crystal  space group  case  theory  result
Li4TiSiO6  Cm  temperature: 300  r2SCAN meta-GGA  phonon thermal conductivity κph in the direction where it is highest, from the Boltzmann equation with r2SCAN at 300 K 11.10 W m⁻¹ K⁻¹; directionally averaged lattice thermal conductivity κl at 300 K for a monoisotopic composition (Peierls–Boltzmann equation, r2SCAN) 9.29 W m⁻¹ K⁻¹; 4ph scattering rate Γ_4ph normalised by the total rate for heat-carrying modes at 300 K (BTE with r2SCAN force constants) 8 %; thermal-conductivity-weighted median phonon mean free path at 300 K from r2SCAN BTE calculations 35.0 nm
IrKSe2  R-3m  temperature: 300  r2SCAN meta-GGA  phonon thermal conductivity κph in the direction where it is highest, from the Boltzmann equation with r2SCAN at 300 K 8.59 W m⁻¹ K⁻¹; directionally averaged lattice thermal conductivity κl at 300 K for a monoisotopic composition (Peierls–Boltzmann equation, r2SCAN) 6.58 W m⁻¹ K⁻¹; 4ph scattering rate Γ_4ph normalised by the total rate for heat-carrying modes at 300 K (BTE with r2SCAN force constants) 9 %; thermal-conductivity-weighted median phonon mean free path at 300 K from r2SCAN BTE calculations 27.4 nm
CaCl2-type O2Pt  -  temperature: 300, grain: 20  r2SCAN meta-GGA  phonon thermal conductivity κph in the direction where it is highest, from the Boltzmann equation with r2SCAN at 300 K 192.05 W m⁻¹ K⁻¹; directionally averaged lattice thermal conductivity κl at 300 K for a monoisotopic composition (Peierls–Boltzmann equation, r2SCAN) 129.19 W m⁻¹ K⁻¹; 4ph scattering rate Γ_4ph normalised by the total rate for heat-carrying modes at 300 K (BTE with r2SCAN force constants) 3 %; thermal-conductivity-weighted median phonon mean free path at 300 K from r2SCAN BTE calculations 153.3 nm
O6RbTe2Y  P21/c  temperature: 300  r2SCAN meta-GGA  phonon thermal conductivity κph in the direction where it is highest, from the Boltzmann equation with r2SCAN at 300 K 0.96 W m⁻¹ K⁻¹; minimum over directions of the lattice thermal conductivity κl at 300 K from r2SCAN Boltzmann transport 0.75 W m⁻¹ K⁻¹; ratio of maximum to minimum directional lattice thermal conductivity at 300 K from the Boltzmann transport equation with the r2SCAN functional 1.27; directionally averaged lattice thermal conductivity κl at 300 K for a monoisotopic composition (Peierls–Boltzmann equation, r2SCAN) 0.83 W m⁻¹ K⁻¹